KZn4(BO3)3 (space group P2/c) by r2SCAN shifted to the HSE06 gap -> refractive index n (λ → ∞) 1.63, electronic part of the relative permittivity (ε_el) 2.65, refractive index at 589 nm 1.64, static electronic birefringence 0.061, birefringence Δn at 589 nm 0.064, Abbe number 57